rhombohedral KZn2(BO3)Cl2 [R32]; r2SCAN; ρ 2.67 g cm⁻³; formation energy ΔEcp relative to the most competing phases -10 meV atom⁻¹; energy of cohesion 4.39 eV/atom
Cu6GaGe [Pmm2]; r2SCAN; single-crystal elastic constant C44 50.5 GPa; single-crystal elastic constant C55 52.8 GPa; single-crystal elastic constant C66 56.0 GPa
trigonal barium platinum tungsten oxide BaPtWO6 [P312]; r2SCAN; CBM effective mass 3.20 mₑ
orthorhombic barium titanium oxide Ba4Ti3O10(110) [Fmm2], half a layer of O termination above half a layer of O, BaO, Ti, half a layer of O and BaO, from the bulk band edges; HSE06; valence band maximum below the vacuum level 6.34 eV
monoclinic ordered AlSb0.25P0.75 [P21]; PBEsol; mean atomic volume 20.3 Å³ per atom
orthorhombic lithium chromium oxide Li3CrO4 [P212121]; r²SCAN+U; average vibrational frequency of the lithium atoms 405 1/cm; average vibrational frequency of the chromium atoms 385 1/cm; average vibrational frequency of the oxygen atoms 426 1/cm
Zn3Be3Se5Te [P3m1]; PBEsol (remark: without LO-TO splitting); highest-frequency Γ mode without LO–TO splitting 548 1/cm
glassy Nb0.37La0.36Hf0.27O2; r²SCAN+rVV10 (remark: a learned potential made the glass); site-averaged Hf Born charge 5.02 e; site-averaged La Born charge 4.38 e; site-averaged Nb Born charge 5.63 e; site-averaged O Born charge -2.50 e
hexagonal cesium silver telluride CsAgTe [P-6m2]; r²SCAN+rVV10; mean atomic volume 36.6 Å³ per atom
orthorhombic ZrFe3Co2 intermetallic [Imm2]; PBEsol+DMFT; maximum long-time d-shell magnetic moment in the paramagnetic phase 2.595 Bohr magnetons; largest unscreened (instantaneous) d-shell local moment 2.796 Bohr magnetons
P63/mmc MoS2(0001) on P-3m1 SnS2(0001); r²SCAN+rVV10 with HSE06 band edges; valence band discontinuity ΔEv (positive if higher in the film) 1.63 eV; conduction band discontinuity ΔEc (positive if higher in the film) 0.789 eV
tetragonal calcium rhodium gallium germanide CaRhGaGe2 [I-4m2]; r2SCAN; intensity reflection coefficient at 450 nm 50 %; intensity reflection coefficient at 550 nm 49 %; intensity reflection coefficient at 633 nm 50 %; intensity reflection coefficient at 650 nm 51 %